Simulation summary

Crystal; Symmetry; Functional; Result
Cs2CaCdCl6; Fm-3m; r2SCAN+rVV10; volume of the conventional unit cell (40 atoms) 1185 Å³
LiPd2Cu2; R-3m; r2SCAN meta-GGA; "volume of the conventional unit cell (hexagonal axes) 384.3 Å³; number of atoms in the cell 30"
Y2ZnSe4; Fd-3m; DFT (PBE); "conventional cell volume 1533 Å³; number of atoms in the cell 56"
Li4CSe6O; P31m; DFT (PBE); "unit cell volume 224.1 Å³; number of atoms in the cell 12"
Y3PdAl3Si2; P-62m; r2SCAN+SOC; "unit-cell volume 174.3 Å³; number of formula units Z 1; volume per atom 19.37 Å³"
Fe3SiO5; P-31m; r2SCAN+U; "unit cell volume 232.6 Å³; number of formula units Z 2; volume per atom 12.92 Å³"
Ba3Nb2O8; C2/c; r2SCAN meta-GGA; "cell volume 906.4 Å³; number of formula units Z 4"
PdBi4I2; I4/mcm; r2SCAN+rVV10; unit cell volume (Z = 4) 968.2 Å³
CdHg3SSeTe2; Cm; HSE06 hybrid DFT; "unit cell volume 499.3 Å³; number of formula units Z 2"
La4SnPTe2; P2/m; DFT-LDA; "volume of the conventional unit cell 249.4 Å³; number of formula units Z 1"
BaAl2SnO6; R-3; MACE-MPA-0+D3(BJ) (machine-learned potential); "conventional cell volume (hexagonal axes, 30 atoms) 436.2 Å³; volume per atom 14.54 Å³"
Ta3W3SiGe2; P-6; DFT (PBEsol); "unit cell volume 140.5 Å³; number of atoms in the cell 9"
Ca3Fe4Cu2As6; C2/m; r2SCAN meta-GGA; unit cell volume (30 atoms) 577.5 Å³
Pt2IrSi3; P4/mmm; r2SCAN-L; "cell volume 85.64 Å³; number of formula units Z 1"
B2 AuZn; Pm-3m; MS2; "cell volume 30.53 Å³; number of atoms in the cell 2"
Ba2PuZrO6; Fm-3m; r2SCAN+U; "unit cell volume (Z = 4) 640.8 Å³; volume per atom 16.02 Å³"
SrCaLa2; R3m; r2SCAN meta-GGA; "volume of the conventional unit cell (hexagonal axes) 532.4 Å³; number of atoms in the cell 12"
Zr4Al2N; Pmma; DFT (PBEsol); "unit cell volume 257.7 Å³; number of atoms in the cell 14"
Al5PAsSb3; R3m; DFT (PBEsol); "volume of the unit cell (hexagonal axes) 780.4 Å³; number of formula units Z 3"
Li2Sr2Ge5O13; P-1; r2SCAN meta-GGA; "unit-cell volume 620.8 Å³; number of atoms in the cell 44"
In5SnBiSb2Te; P1; r2SCAN+D3(BJ)-ATM; "unit cell volume (10 atoms) 359.5 Å³; volume per atom 35.95 Å³"
CdPb2Sn3Te5Se; P1; DFT (PBEsol); "conventional cell volume (12 atoms) 361.9 Å³; volume per atom 30.16 Å³"
Ba2As2Te5; P21; r2SCAN+rVV10; "cell volume 1250 Å³; number of formula units Z 4"
B1 zinc telluride; -; MACE-MPA-0 (machine-learned potential); "unit cell volume 191.2 Å³; number of atoms in the cell 8"